At the r²SCAN level, RbIF (I4/mmm, No. 139) (remark: without LO-TO splitting) shows a top optical phonon of 262 cm-1.